Calculations on Sn<sub>2</sub>S<sub>3</sub>Se (space group No. 12) with r²SCAN+rVV10 yield a unit cell volume of 582.2 Å³ and a number of formula units Z of 4.

With DFT-r2SCAN, we obtain for ZnNb<sub>8</sub> (space group No. 139) a unit cell volume of 317.3 Å³ and a number of formula units Z of 2.